When monoclinic Nb2IrSe6 in C2/m is calculated with r2SCAN+rVV10, the density of states at the Fermi level is 0.18 per eV per atom.
When Ti2Rh5GaB2 in P4/mbm is calculated with r²SCAN, the density of states at the Fermi level is 0.46 per eV per atom.
We ran r²SCAN on Sr2Ga3Al in P-6m2 and found that its density of states at the Fermi level is 0.41 per eV per atom.
When hexagonal Y3PdPtAgIn3 in P-6 is calculated with r²SCAN, the density of states at the Fermi level is 0.48 per eV per atom.
When orthorhombic ordered Hf1.5Zr1.5Sn in Pmmm is calculated with r²SCAN, the density of states at the Fermi level is 0.83 per eV per atom.
We ran r²SCAN on rhombohedral YMg2Au2Ga2 in R-3m and found that its density of states at the Fermi level is 0.51 per eV per atom.
When Mn5Al2SiB2 in P4/mbm is calculated with r²SCAN, the density of states at the Fermi level is 0.42 per eV per atom.
When Ca2ZnGe in P21/m is calculated with r²SCAN, the density of states at the Fermi level is 0.066 per eV per atom.
We ran r²SCAN on TbMnSi in P4/nmm and found that its density of states at the Fermi level is 0.41 per eV per atom.
We ran r2SCAN+rVV10 on rhombohedral Y8NTe4Se3 in R-3m and found that its density of states at the Fermi level is 0.38 per eV per atom.
When La6Al2Sn in Immm is calculated with r²SCAN, the density of states at the Fermi level is 0.89 per eV per atom.
When SrPd4Sn12 in Im-3 is calculated with r²SCAN, the density of states at the Fermi level is 0.43 per eV per atom.